Computed values

monoclinic S$_4$SnZr (space group P2/m, #10) was studied in rVV10, where its volume of the conventional unit cell (6 atoms) equals 140.9 Å³.

Rh2Pd (space group P-3m1) was studied in MACE-MPA-0 (machine-learned potential), where its volume of the conventional unit cell equals 43.58 Å³ and its number of atoms in the cell equals 3.

ZrVNiSi3 (space group Amm2) was studied in DFT (r2SCAN), where its volume of the conventional unit cell equals 174.1 Å³ and its number of formula units Z equals 2.

Within DFT (r2SCAN), tetragonal Cl$_2$NiO$_2$Sr$_2$ (space group I4/mmm, #139) is found to have a volume of the conventional unit cell (14 atoms) of 247.0 Å³ and a volume per atom of 17.64 Å³.

rhombohedral Ga$_4$N$_3$P (space group R3m, #160) was studied in DFT-PBEsol, where its volume of the conventional unit cell (hexagonal axes) equals 318.8 Å³, its number of formula units Z equals 3 and its volume per atom equals 13.28 Å³.

Within revTPSS, tetragonal BaMn$_2$P$_2$ (space group I4/mmm, #139) is found to have a volume of the conventional unit cell of 196.8 Å³, a number of formula units Z of 2 and a volume per atom of 19.68 Å³.

rhombohedral B$_6$C$_3$La$_2$Th (space group R-3m, #166) was studied in r²SCAN+rVV10, where its volume of the conventional unit cell (hexagonal axes) equals 454.3 Å³, its number of formula units Z equals 3 and its volume per atom equals 12.62 Å³.

Within PET-OMat-S (machine-learned potential), monoclinic Co$_2$Fe (space group C2/m, #12) is found to have a volume of the conventional unit cell of 133.9 Å³ and a number of atoms in the cell of 12.

tetragonal Ba$_2$CoO$_6$Ru (space group I4/mmm, #139) was studied in DFT (r2SCAN), where its volume of the conventional unit cell equals 257.6 Å³, its number of formula units Z equals 2 and its volume per atom equals 12.88 Å³.

Within DFT-PBEsol, tetragonal AlRhRu (space group I4mm, #107) is found to have a volume of the conventional unit cell of 80.87 Å³ and a number of atoms in the cell of 6.

Within PET-OMat-S (machine-learned potential), cubic BaO$_6$SrTi$_2$ (space group Fm-3m, #225) is found to have a volume of the conventional unit cell of 508.2 Å³, a number of atoms in the cell of 40 and a volume per atom of 12.70 Å³.

MoAs (space group P63/mmc) was studied in BEEF-vdW, where its volume of the conventional unit cell (4 atoms) equals 65.82 Å³.

Within DFT (r2SCAN), cubic Co$_4$Fe$_3$Mn (space group Im-3m, #229) is found to have a volume of the conventional unit cell (16 atoms) of 184.0 Å³ and a volume per atom of 11.50 Å³.

Na2HgSiS4 (space group I-42m) was studied in DFT-PBEsol, where its volume of the conventional unit cell equals 384.3 Å³ and its number of formula units Z equals 2.

Within r²SCAN+U+rVV10, monoclinic Br$_2$Mo$_2$O (space group C2/m, #12) is found to have a volume of the conventional unit cell of 231.1 Å³, a number of formula units Z of 2 and a volume per atom of 23.11 Å³.

Within PET-OMat-S (machine-learned potential), orthorhombic AuPdSn$_8$ (space group C222, #21) is found to have a volume of the conventional unit cell of 514.1 Å³, a number of atoms in the cell of 20 and a volume per atom of 25.71 Å³.